Computed values

Q: What does BEEF-vdW give for SnPAs$_2$ in R3m?
A: The cell volume V (hexagonal axes, 12 atoms) is 296.5 Å³.

Task: estimate the r²SCAN+rVV10 result for Rb$_5$Sc$_3$Sb$_2$Se$_{10}$ in C2/m.
Answer: volume of the unit cell (40 atoms) 1138 Å³

Task: estimate the r²SCAN+rVV10 result for CaLa2ZrSe6 in C2/c.
Answer: volume of the conventional unit cell 1114 Å³ and number of atoms in the cell 40

Task: estimate the PET-OMAD-S (machine-learned potential) result for TiWC in P3m1.
Answer: conventional cell volume 36.83 Å³ and number of atoms in the cell 3

Task: estimate the r²SCAN+rVV10 result for Sn in P6/mmm.
Answer: cell volume 27.04 Å³ and number of atoms in the cell 1

Task: estimate the DFT-r2SCAN result for LaYCoAlO$_6$ in P2$_1$.
Answer: cell volume V (Z = 2) 212.0 Å³ and volume per atom 10.60 Å³

Task: estimate the DFT-PBEsol result for Sb$_2$O$_3$ in Pccn.
Answer: unit-cell volume (20 atoms) 323.6 Å³

Q: What does DFT-PBE give for double perovskite La$_2$MgGeO$_6$?
A: The unit cell volume (hexagonal axes) is 362.4 Å³ and the number of atoms in the cell is 30.

Q: What does MACE-MPA-0+D3(BJ) (machine-learned potential) give for In2GaAlS6 in Cm?
A: The unit-cell volume is 416.7 Å³ and the number of formula units Z is 2.

Task: estimate the r²SCAN+rVV10 result for CrTe2 in Pa-3.
Answer: conventional cell volume (Z = 4) 297.0 Å³

Q: What does r²SCAN+U give for the cesium cerium fluoride Cs3CeF6 in Fm-3m?
A: The unit cell volume is 1054 Å³ and the number of atoms in the cell is 40.

Q: What does r²SCAN+rVV10 give for Yb$_4$Sb$_2$O in I4/mmm?
A: The unit cell volume is 338.5 Å³, the number of formula units Z is 2 and the volume per atom is 24.18 Å³.